When NaSrBO3 (C2/m) is calculated with SevenNet-l3i5 (machine-learned potential), the conventional cell volume is 303.6 Å³ and the number of formula units Z is 4. When Ga12RuFe3 (Amm2, No. 38) is calculated with HSE, the conventional cell volume is 511.3 Å³ and the number of atoms in the cell is 32. We ran SevenNet-0 (machine-learned potential) on rutile-type zirconia (P4_2/mnm, No. 136) and found that its conventional cell volume (Z = 2) is 80.10 Å³. We ran GGA-PBE on zinc blende beryllium telluride and found that its conventional cell volume is 180.1 Å³ and its number of atoms in the cell is 8. We ran r2SCAN+rVV10 on ZnGa2GeN4 (I-42m) and found that its conventional cell volume (16 atoms) is 180.3 Å³. We ran r²SCAN on Zn2PN3 (Imm2, No. 44) and found that its conventional cell volume (Z = 2) is 124.9 Å³. We ran TM on CoTiGe (P6_3/mmc, No. 194) and found that its conventional cell volume is 78.67 Å³, its number of atoms in the cell is 6 and its volume per atom is 13.11 Å³. We ran r2SCAN+rVV10 on LaYAu2Bi4 (P4mm) and found that its conventional cell volume is 213.2 Å³ and its number of formula units Z is 1. We ran HSE on WAlLuO6 (P312, No. 149) and found that its conventional cell volume (Z = 1) is 103.0 Å³. We ran r2SCAN+D3(BJ) on C8H7SbTe2 (P2_1, No. 4) and found that its conventional cell volume (36 atoms) is 502.6 Å³ and its volume per atom is 13.96 Å³. We ran r²SCAN on Mo3NbO11 (Cm, No. 8) and found that its conventional cell volume is 410.4 Å³, its number of formula units Z is 2 and its volume per atom is 13.68 Å³. When In2Ga6As2Bi3Sb3 (C2) is calculated with r²SCAN, the conventional cell volume (32 atoms) is 956.0 Å³. When NaBiS2 (I41/amd) is calculated with SevenNet-l3i5 (machine-learned potential), the conventional cell volume (16 atoms) is 384.1 Å³ and the volume per atom is 24.01 Å³. We ran rev-vdW-DF2 on cesium hexabromoselenate (Fm-3m, No. 225) and found that its conventional cell volume (Z = 4) is 1227 Å³. When aluminum phosphide (P-6m2, No. 187) is calculated with SCAN, the conventional cell volume (Z = 1) is 32.94 Å³ and the volume per atom is 16.47 Å³. We ran GGA-PBEsol on InCsSe (P4/nmm, No. 129) and found that its conventional cell volume (Z = 2) is 218.4 Å³. We ran HSE on In8Cu2AuCo (I4/mmm, No. 139) and found that its conventional cell volume (24 atoms) is 512.0 Å³ and its volume per atom is 21.33 Å³. When AlCdSbTe (R3m, No. 160) is calculated with PET-OMAD-S+D3(BJ) (machine-learned potential), the conventional cell volume (hexagonal axes) is 363.4 Å³ and the number of formula units Z is 3. We ran GGA-PBEsol on NbZrSb (I4/mmm, No. 139) and found that its conventional cell volume (Z = 4) is 247.0 Å³. We ran PBE+D3(BJ) on CdLi (P-6m2, No. 187) and found that its conventional cell volume is 36.91 Å³ and its number of formula units Z is 1. When tin diselenide (R-3m, No. 166) is calculated with BEEF-vdW, the conventional cell volume (hexagonal axes) is 271.5 Å³ and the number of atoms in the cell is 9. We ran r2SCAN+U on MnSrOF4 (P2_1, No. 4) and found that its conventional cell volume is 180.6 Å³ and its number of atoms in the cell is 14. When MgBeHg2S4 (I-42m) is calculated with HSE, the conventional cell volume (Z = 2) is 346.2 Å³ and the volume per atom is 21.64 Å³. When Fe2P-type Pt2Ge is calculated with r2SCAN+SOC, the conventional cell volume (9 atoms) is 139.2 Å³.